DFT results

1. AlB2-type HfB2 in P6/mmm: DFT (PBEsol) absolute entropy at 298.15 K 41.70 J/(mol K); vs experiment: standard entropy = 10.2 cal/(mol K) (298 K)
2. SiSn in P-6m2, no. 187: PET-OMAD-S (machine-learned potential) absolute entropy at 298.15 K 65.16 J/(mol K)
3. Ga2AlP2Sb in P3m1: PET-OMAD-S (machine-learned potential) absolute entropy at 298.15 K 176.28 J/(mol K)
4. D022 TiAl3, external pressure of 6 GPa: PET-OMAD-S (machine-learned potential) absolute entropy at 298.15 K 84.24 J/(mol K); vs experiment: TiAl3 (γ, I4/mmm) at ambient pressure: standard entropy = 94.6 J/(mol K) (298 K)
5. InAlN2 in R-3m, no. 166: PET-OMAD-S (machine-learned potential) absolute entropy at 298.15 K 69.76 J/(mol K)
6. B3N2P in I-4m2, no. 119: DFT (PBEsol) absolute entropy at 298.15 K 36.540 J/(mol K)
7. Al2NP in R-3m, no. 166: PET-OMAD-S (machine-learned potential) absolute entropy at 298.15 K 77.12 J/(mol K)